According to HSE06+SOC, electrons as charge carriers in Ca2NbN3 (space group No. 15) has a Seebeck coefficient at 300 K (doping 1e+18 per cm³) of -483 μV/K, a Seebeck coefficient at 300 K (doping 1e+19 per cm³) of -288 μV/K, a Seebeck coefficient at 300 K (doping 1e+20 per cm³) of -116 μV/K and a Seebeck coefficient at 300 K (doping 1e+21 per cm³) of -32 μV/K.
At the r²SCAN level, KBaBiO4 (space group No. 107) shows an energy above hull of 0.0 meV/atom, a cohesive energy of 4.20 eV/atom, a density of 6.21 g/cm³ and a formation energy with spin-orbit coupling of -1.770 eV/atom.
According to r2SCAN+rVV10, Ir(SH)Se (space group No. 156) has a hole mass (in the ab plane) of 0.74 m_e and a hole mass (along c) of 1.8 m_e.
According to r2SCAN+rVV10, Rb2SeCl4 (space group I4/mmm) has an electron density of states mass of 3.8 m_e, an effective density of conduction states at 300 K of 1.9e+20 per cm³, a distance to the next conduction band of 0.59 eV, a hole mass of 12 m_e, a hole density of states mass of 17 m_e and an effective density of valence states at 300 K of 1.7e+21 per cm³.
According to r2SCAN+SOC, Sb2S3 (space group P21/m) (remark: The undoped crystal's own electrons and holes change the coefficient by 10 μV/K or more up to 10¹⁸ per cm³ at 900 K, and the second set's often at heavier doping and lower temperature too. Those values hang on the gap, and on giving electrons and holes the same relaxation time. r2SCAN usually makes a gap too narrow) has a undoped Seebeck coefficient with scattering by density of states (600 K) of -270 μV/K and a undoped Seebeck coefficient with scattering by density of states (900 K) of -206 μV/K.
At the r2SCAN+DMFT at 600 K with a fixed double counting, paramagnetic level, Fe5Ga3Ge2 (space group No. 63) shows a paramagnet's gap by DMFT of 0.0 eV, a largest instantaneous local moment along one axis by DMFT of 2.06 μB and a paramagnet's largest lasting local moment along one axis by DMFT of 1.16 μB.
At the r2SCAN+rVV10 level, MoNi2ZnP3 (space group No. 143) shows a formation energy of -0.44 eV/atom.
According to r²SCAN, AgCu3Cr8Se16 (space group R3m) has an electrons per atom (filled shells, Ag 4d) of 9.7, a band centre from the Fermi level (filled shells, Ag 4d) of -4.01 eV, an electrons per atom (filled shells, Cu 3d) of 9.6, a band centre from the Fermi level (filled shells, Cu 3d) of -2.20 eV, an electrons per atom (filled shells, Cr 3d) of 4.8 and a band centre from the Fermi level (filled shells, Cr 3d) of -2.08 eV.